First-principles data

TaNbCo₆Al₄ (I4/mmm, No. 139), -0.75% biaxial strain in the (001) plane / r2SCAN / strain perpendicular to the (001) plane: 0.602 %
CuAlSe2 (P42/m), +2.25% biaxial strain in the (001) plane / HSE06 / strain perpendicular to the (001) plane: -0.153 %